Simulation summary

[r²SCAN] InRh (Pm-3m), on the lattice of YRh: calculated band gap = 0.00 eV
[HSE06] SbAs3Se6 (No. 4): calculated band gap = 1.18 eV